Computed values

r²SCAN+U run on Mg11Ni2Mn7Ge10O40 (space group R-3m, rhombohedral) finished: twist rate of the spin spiral = 476 ° per nm, spin-spiral period length 2π/q = 8 Å, angle away from parallel or antiparallel alignment for the spiral's nearest rotating spins = 77 degrees